First-principles data

lithium sodalite (Al3ClLi4O12Si3) / r2SCAN meta-GGA / V_zz at the Li nucleus: 0.031 ×10²¹ V/m² / η_Q(Li): 0.00 / Li quadrupolar coupling magnitude: 0.030 MHz / highest ν_NQR(Li): 0.015 MHz / V_zz at the Al nucleus: -0.27 ×10²¹ V/m² / η_Q(Al): 0.00
SrAgBiS3 in P21/m / r²SCAN+rVV10 / V_zz at the Bi nucleus: -11.5 ×10²¹ V/m² / η_Q(Bi): 0.13 / Bi quadrupolar coupling magnitude: 118 MHz / highest ν_NQR(Bi): 19.6 MHz
GdInI in P-3m1 / r²SCAN+rVV10 / V_zz at the Gd nucleus: 2.70 ×10²¹ V/m² / η_Q(Gd): 0.07 / Gd quadrupolar coupling magnitude: 82.8 MHz / highest ν_NQR(Gd): 41.4 MHz / V_zz at the In nucleus: -0.70 ×10²¹ V/m² / η_Q(In): 0.47
CuSnV2 in #123 / r2SCAN meta-GGA / V_zz at the V nucleus: -1.42 ×10²¹ V/m² / η_Q(V): 0.94 / V quadrupolar coupling magnitude: 1.79 MHz / highest ν_NQR(V): 0.346 MHz / V_zz at the Cu nucleus: -4.98 ×10²¹ V/m² / η_Q(Cu): 0.00
Ac3CeO8Rb3 in #166 / r2SCAN meta-GGA / V_zz at the Ac nucleus: 54.7 ×10²¹ V/m² / η_Q(Ac): 0.34
As2PtSc6Se3 in #12 / r2SCAN meta-GGA / V_zz at the As nucleus: -0.50 ×10²¹ V/m² / η_Q(As): 0.03 / As quadrupolar coupling magnitude: 3.78 MHz / highest ν_NQR(As): 1.89 MHz
Mn2Se8Zr3 in #12 / r²SCAN+rVV10 / V_zz at the Mn nucleus: 0.80 ×10²¹ V/m² / η_Q(Mn): 0.03 / Mn quadrupolar coupling magnitude: 6.41 MHz / highest ν_NQR(Mn): 1.92 MHz
Ba2UCmO6 in #225 / r²SCAN+U / V_zz at the Ba nucleus: 0.00 ×10²¹ V/m² / V_zz at the U nucleus: 0.00 ×10²¹ V/m² / V_zz at the Cm site: 0.00 ×10²¹ V/m² / V_zz at the O nucleus: -1.83 ×10²¹ V/m² / η_Q(O): 0.00 / O quadrupolar coupling magnitude: 1.13 MHz
CaGeIr2Ti in #119 / r2SCAN meta-GGA / V_zz at the Ca nucleus: 4.10 ×10²¹ V/m² / η_Q(Ca): 0.00 / Ca quadrupolar coupling magnitude: 4.04 MHz / highest ν_NQR(Ca): 0.866 MHz / V_zz at the Ti nucleus: 0.27 ×10²¹ V/m² / η_Q(Ti): 0.00
CaFeO10Si4 in #130 / r²SCAN+U / V_zz at the Si nucleus: -2.96 ×10²¹ V/m² / η_Q(Si): 0.30
NiSe2TeY4 in #10 / r²SCAN+rVV10 / V_zz at the Ni nucleus: -4.23 ×10²¹ V/m² / η_Q(Ni): 0.73 / Ni quadrupolar coupling magnitude: 16.6 MHz / highest ν_NQR(Ni): 8.99 MHz / V_zz at the Te nucleus: 3.78 ×10²¹ V/m² / η_Q(Te): 0.25
H6LiMgRh in #215 / r2SCAN meta-GGA / V_zz at the Rh nucleus: -0.68 ×10²¹ V/m² / η_Q(Rh): 0.00